Calculated properties

Compound; Symmetry; Method; Result
orthorhombic Cd2Mg2S3Se; No. 38; LDA; "unit cell volume 387.0 Å³; number of formula units Z 2"
triclinic LaIrO5; No. 2; r2SCAN; "unit cell volume 206.4 Å³; number of formula units Z 2"
ThPt2Si2; I4/mmm; PBEsol; "unit cell volume 176.0 Å³; number of atoms in the cell 10"
tetragonal niobium(IV) carbide; No. 123; r2SCAN; "unit cell volume 115.6 Å³; number of formula units Z 5; volume per atom 11.56 Å³"
ScRhH6; R-3m; LDA; "unit cell volume (hexagonal axes) 164.4 Å³; number of formula units Z 3"
BeGa2Te4; I-4; HSE06; "unit cell volume 401.6 Å³; number of formula units Z 2"
orthorhombic Ru2CoNiAl4; No. 65; r2SCAN; "unit cell volume (16 atoms) 199.4 Å³; volume per atom 12.46 Å³"
SrCaRh2Sn2; Imma; r2SCAN; "unit cell volume 590.4 Å³; number of formula units Z 4"
tetragonal Cu2ZnO4; No. 88; r²SCAN+U; "unit cell volume 270.2 Å³; number of formula units Z 4"
rhombohedral RuOs9; No. 160; r2SCAN; "unit cell volume (hexagonal axes) 419.7 Å³; number of atoms in the cell 30"
triclinic AgVP2S6; No. 1; r²SCAN+rVV10; "unit cell volume 203.4 Å³; number of formula units Z 1"
monoclinic PtBrCl2; No. 15; r2SCAN; unit cell volume (Z = 8) 805.0 Å³